Simulation summary

crystal	symmetry	system	theory	remark	result
β-MoGe2	-	free holes	r2SCAN + SOC	The undoped crystal's own electrons and holes change the coefficient by 10 μV/K or more up to 10²⁰ per cm³ at 300 K, up to 10²¹ at 600 K and up to 10²¹ at 900 K, and the second set's often at heavier doping and lower temperature too. Those values, of which some even have their sign reversed, hang on the overlap, and on giving electrons and holes the same relaxation time. HSE06 gives these bands no gap	Seebeck coefficient S at T = 300 K and doping concentration 1e+18 cm⁻³ -13 μV K⁻¹; Seebeck coefficient S at T = 300 K and doping concentration 1e+19 cm⁻³ -13 μV K⁻¹; Seebeck coefficient S at T = 300 K and doping concentration 1e+20 cm⁻³ -11 μV K⁻¹; Seebeck coefficient S at T = 300 K and doping concentration 1e+21 cm⁻³ 13 μV K⁻¹
Mg1 Mn1 O6 Sc2	#148	-	r2SCAN+U	-	Curie temperature 8.2 K; T_MFA 12 K; Θ_CW 12 K; total magnon bandwidth W_mag 4.3 meV; spin stiffness D 6.8 meV Å²; exchange stiffness parameter 0.08 pJ/m
MoSi2-type Au2Al	#139	+1.6% uniaxial strain along [110]	r2SCAN	-	lowest optical phonon frequency at Γ (imaginary shown as negative) 81.02 cm⁻¹
MgRuAs	Pnma	-	r2SCAN	-	imaginary part of the interband dielectric function at 3 eV 13; imaginary part of the interband dielectric function at 5 eV 7.8
Fe3 Pt4 Rh1	#51	-	r2SCAN	-	bandgap calculated with spin–orbit coupling (SOC) 0.00 eV
Ce1 Cs1 S2	#166	-	r2SCAN+rVV10	-	magnitude of e²qQ/h at the S site 0.374 MHz; highest zero-field quadrupole resonance frequency of the S nuclei 0.187 MHz
two-layer pseudowollastonite (CaSiO3)	C2/c	-	r2SCAN	-	calculated minimum direct band gap 5.49 eV
Ni3 O5 Sn1	#6	-	r2SCAN+U+rVV10	-	total magnetic moment per atom 0.00 μ_B/atom
B4 La2 O9	#2	-	r2SCAN	-	shear modulus μ 75 GPa; Young's modulus 192 GPa
Ir2 Mo1 Si1	#123	-	r2SCAN	-	reflectance at a wavelength of 450 nm 58 %; reflectance at a wavelength of 550 nm 53 %; reflectance at a wavelength of 633 nm 51 %; reflectance at a wavelength of 650 nm 51 %
O5 Rb2 Ti2	#12	-	r2SCAN	-	enthalpy of formation -2.90 eV atom⁻¹
Na4Zn3V3O12Cl	P-43n	-	HSE06	-	calculated bandgap energy 5.11 eV